Simulation summary

Al3NPAs in P3m1, +1% biaxial strain parallel to (11-20) by r²SCAN => lattice strain Δd/d_0 of the (11-20) planes -0.878 %